Co4Ni4Rh (I4/mmm)
functional: DFT (r2SCAN)
mean Bader basin volume (Co): 10.5 Å³
mean Bader basin volume (Ni): 10.8 Å³
mean Bader basin volume (Rh): 14.6 Å³

SnVF2 (C2/m)
functional: r2SCAN+U+rVV10
mean Bader basin volume (Sn): 35.6 Å³
mean Bader basin volume (V): 10.9 Å³
mean Bader basin volume (F): 14.3 Å³

Zn5Al (C2/m)
functional: DFT (r2SCAN)
mean Bader basin volume (Zn): 15.0 Å³
mean Bader basin volume (Al): 13.0 Å³

C24H30N4NiO2 (P-1)
functional: r2SCAN+rVV10
mean Bader basin volume (N): 9.7 Å³
mean Bader basin volume (H): 6.8 Å³
mean Bader basin volume (Ni): 13.0 Å³
mean Bader basin volume (C): 10.4 Å³
mean Bader basin volume (O): 13.8 Å³